{"compound": "CsKGe2Bi2", "space_group": "P3m1", "method": "PET-OMat-S (machine-learned potential)", "volume of the conventional unit cell (6 atoms) [Å³]": 227.1}
{"compound": "SrPt2", "space_group": "P6/mmm", "method": "DFT-PBE", "volume of the conventional unit cell (Z = 1) [Å³]": 72.51, "volume per atom [Å³]": 24.17}
{"compound": "Zn2NaRbAs2", "space_group": "P4mm, no. 99", "method": "PET-OMAD-S (machine-learned potential)", "volume of the conventional unit cell [Å³]": 143.7, "number of formula units Z": 1}
{"compound": "Pm3Si5", "space_group": "Fdd2, no. 43", "method": "DFT-r2SCAN", "volume of the conventional unit cell [Å³]": 1392, "number of formula units Z": 8}
{"compound": "La2NiCuCd4", "space_group": "Amm2", "method": "DFT-r2SCAN", "volume of the conventional unit cell [Å³]": 352.3, "number of atoms in the cell": 16, "volume per atom [Å³]": 22.02}
{"compound": "VBiS4", "space_group": "P2/m, no. 10", "method": "PBE+D3(BJ)", "volume of the conventional unit cell [Å³]": 121.2, "number of atoms in the cell": 6}
{"compound": "SnLaSi", "space_group": "Cmcm, no. 63", "method": "DFT-r2SCAN", "volume of the conventional unit cell [Å³]": 324.0, "number of atoms in the cell": 12}
{"compound": "stannite-type SnCdCu2Se4", "method": "PET-OMAD-S (machine-learned potential)", "volume of the conventional unit cell (16 atoms) [Å³]": 383.8}